- Cd3S2Se (P3m1, trigonal): Stillinger-Weber (force field) cell volume 309.1 Å³, number of formula units Z 2
- Pd3Pb2S2 (Pmmn, orthorhombic): r2SCAN cell volume (14 atoms) 293.0 Å³, volume per atom 20.93 Å³
- TiIrAl5 (P4/mmm): HISS unit-cell volume 111.7 Å³, number of formula units Z 1
- Al(OH)F2 (I41/amd, tetragonal): r²SCAN+rVV10 volume of the unit cell (Z = 8) 466.8 Å³, volume per atom 11.67 Å³
- Ti3C2 (P-3m1, trigonal): HSE06 volume of the conventional unit cell (5 atoms) 59.49 Å³, volume per atom 11.90 Å³
- NbV2CN2 (Amm2, orthorhombic): SevenNet-0 (machine-learned potential) volume of the unit cell (Z = 2) 116.3 Å³, volume per atom 9.695 Å³
- Zr2Ta2C3N (R-3m): r2SCAN unit cell volume (hexagonal axes, 24 atoms) 282.7 Å³
- AlCu (P63/mmc, hexagonal): rev-vdW-DF2 unit cell volume 54.18 Å³, number of formula units Z 2
- Zr2Co4SnGe (R-3m, rhombohedral): r2SCAN unit cell volume (hexagonal axes) 349.4 Å³, number of formula units Z 3, volume per atom 14.56 Å³
- V2Fe (I4/mmm, tetragonal): PBEsol unit-cell volume (Z = 2) 70.97 Å³, volume per atom 11.83 Å³
- Cs6ZnCoO5 (Cm, monoclinic): r²SCAN+U+rVV10 unit cell volume 646.1 Å³, number of formula units Z 2
- SrCo4Zn8 (I4/mmm): r2SCAN volume of the conventional unit cell 378.3 Å³, number of atoms in the cell 26
- Sc15Ru8Pt8Si (F-43m, cubic): r2SCAN unit cell volume (128 atoms) 2116 Å³
- Y4Rh7As6 (Im-3m, cubic): r2SCAN unit cell volume 584.8 Å³, number of atoms in the cell 34
- Ba2RhHO2 (Immm): r2SCAN unit cell volume (12 atoms) 202.0 Å³
- Ga3P2As (P3m1, trigonal): GFN1-xTB (tight binding) cell volume V (Z = 1) 137.8 Å³, volume per atom 22.96 Å³
- zincblende ScN: WC unit cell volume (8 atoms) 114.1 Å³
- Sr4YTe5 (I4/m, tetragonal): PBEsol conventional cell volume (20 atoms) 678.1 Å³
- hcp Cd: PBEsol (remark: doubtful: the k-mesh, or the interpolation on it, may be too coarse) unit-cell volume 41.49 Å³, number of atoms in the cell 2, volume per atom 20.75 Å³
- VCrNbC3 (C2, monoclinic): HSE12s (remark: doubtful) cell volume V (12 atoms) 116.6 Å³, volume per atom 9.718 Å³
- SnNbO3 (P21/c, monoclinic): r²SCAN+rVV10 unit cell volume (Z = 16) 1202 Å³
- RbK4I4Br (I4/m, tetragonal): r²SCAN+rVV10 cell volume (20 atoms) 849.2 Å³
- LiB4N4 (P-6m2, hexagonal): PBE cell volume V 79.56 Å³, number of atoms in the cell 9
- NiAl (P213, cubic): PBE unit-cell volume 98.97 Å³, number of formula units Z 4
- InVO4 (Cmcm, orthorhombic): r²SCAN+rVV10 unit cell volume 320.1 Å³, number of atoms in the cell 24
- LiNbSe3 (C2, monoclinic): PBE conventional cell volume 227.4 Å³, number of formula units Z 2, volume per atom 22.74 Å³
- KGaTe2 (I-42d, tetragonal): HSE06 volume of the unit cell 590.9 Å³, number of atoms in the cell 16
- NaNbO2 (P63/mmc, hexagonal): rev-vdW-DF2 unit-cell volume (Z = 2) 87.76 Å³, volume per atom 10.97 Å³
- Ba2Hf2O5S (Pmmm, orthorhombic): PET-OMat-S (machine-learned potential) cell volume V 167.0 Å³, number of formula units Z 1, volume per atom 16.70 Å³
- Ti3MoCuNi (I4/mmm): HSE06 unit cell volume (24 atoms) 349.0 Å³
- PtNi3Al4 (P4/mmm, tetragonal): MACE-MPA-0 (machine-learned potential) conventional cell volume (Z = 1) 101.1 Å³
- Ce3Ni2Si4 (C2/m, monoclinic): r2SCAN volume of the unit cell (18 atoms) 353.9 Å³